Computed values

Compound, Space group, System, Method, Result
Ni₃W, #223, "platinum substitutional on nickel, 4.17% Pt substitution", SG4, density of states within about 0.4 eV of the Fermi energy 0.407 states/eV per atom
Mo₂TiWSe₈, #8, -, r²SCAN+D3(BJ)-ATM, density of states within about 0.4 eV of the Fermi energy 0.327 states/eV per atom
Ni₃Co₃Mn₂, #99, -, r2SCAN meta-GGA, density of states within about 0.4 eV of the Fermi energy 0.722 states/eV per atom; spin polarization near the Fermi level -47.95 %; largest local spin magnetic moment μ_spin 3.611 μ_B
Cu₃Pd₅AgY₉, #8, widely separated impurity pair, WC, density of states within about 0.4 eV of the Fermi energy 0.709 states/eV per atom
BiAg₃O₄, #38, -, HISS+SOC, density of states within about 0.4 eV of the Fermi energy 0.140 states/eV per atom
PdCu4Sb, F-43m, "neutral Pd-on-Sb antisite, 24-atom cell", r2SCAN meta-GGA, density of states within about 0.4 eV of the Fermi energy 0.394 states/eV per atom
Ni₂Cu₂TeO₆, #12, -, SOGGA, density of states within about 0.4 eV of the Fermi energy 0.295 states/eV per atom; spin polarization near the Fermi level 2.88 %; largest local spin magnetic moment μ_spin 1.456 μ_B
MoNbS₄, #160, "superlattice, 1/1 stacking", r²SCAN+rVV10, density of states within about 0.4 eV of the Fermi energy 0.367 states/eV per atom
In₅NAs₄, #44, "iron substitutional on indium (next to 2 N), 1 out of 15", r²SCAN+rVV10, density of states within about 0.4 eV of the Fermi energy 0.094 states/eV per atom; spin polarization near the Fermi level -39.70 %; net magnetic moment of the simulation cell (spin only) 4.942 μ_B; largest local spin magnetic moment μ_spin 3.623 μ_B
SnGaCr₂V₂C₂, #156, "superlattice, 1/1 stacking", r2SCAN meta-GGA, density of states within about 0.4 eV of the Fermi energy 0.669 states/eV per atom; spin polarization near the Fermi level 26.16 %; largest local spin magnetic moment μ_spin 2.643 μ_B
Fe₃Si, #225, "zirconium substitutional on iron (next to 4 Fe and 4 Si), 1 out of 24", BEEF-vdW, density of states within about 0.4 eV of the Fermi energy 0.844 states/eV per atom; spin polarization near the Fermi level -16.38 %; net magnetic moment of the simulation cell (spin only) 41.67 μ_B; largest local spin magnetic moment μ_spin 2.518 μ_B
NbTaTiC₃, #99, fixed VTaNbC₃ cell, r2SCAN meta-GGA, density of states within about 0.4 eV of the Fermi energy 0.291 states/eV per atom
rock salt TiN, #225, -, r2SCAN meta-GGA, density of states within about 0.4 eV of the Fermi energy 0.405 states/eV per atom
BiCu₄P₁₀, #160, "germanium substitutional on bismuth, 1 out of 4", HSE06 hybrid DFT, density of states within about 0.4 eV of the Fermi energy 0.133 states/eV per atom
Pt4GeSi, P4/mmm, "neutral Si vacancy, 24-atom cell", r2SCAN meta-GGA, density of states within about 0.4 eV of the Fermi energy 0.327 states/eV per atom
Pt₂Co₂Ru₂NbTa, #47, "superlattice, 2/2 stacking", r2SCAN meta-GGA, density of states within about 0.4 eV of the Fermi energy 0.686 states/eV per atom
Hf3Zr4N7, R3, -, DFT-LDA, density of states within about 0.4 eV of the Fermi energy 0.332 states/eV per atom
In₂AuNa₃, #227, "neutral indium vacancy, supercell of 24 atoms", r2SCAN meta-GGA, density of states within about 0.4 eV of the Fermi energy 0.359 states/eV per atom
Al₄CuAg, #124, fixed IrCuAl₄ cell, HSE06 hybrid DFT, density of states within about 0.4 eV of the Fermi energy 0.301 states/eV per atom
TaTiC₂, #99, "tungsten substitutional on tantalum (site 1 of 3), 1 out of 12", r2SCAN meta-GGA, density of states within about 0.4 eV of the Fermi energy 0.273 states/eV per atom
Ta3W2N5, P-6m2, -, GGA-PBEsol, density of states within about 0.4 eV of the Fermi energy 0.359 states/eV per atom
Nb₃Ta₃As₂P₄, #44, -, GGA-PBEsol, density of states within about 0.4 eV of the Fermi energy 0.210 states/eV per atom
CaMg8Rh4, C2/m, "neutral B interstitial, 26-atom cell", r²SCAN+D3(BJ), density of states within about 0.4 eV of the Fermi energy 0.421 states/eV per atom
AgHf₂S₄, #227, "gold substitutional on silver, 25% Au substitution", r²SCAN+SOC, density of states within about 0.4 eV of the Fermi energy 0.366 states/eV per atom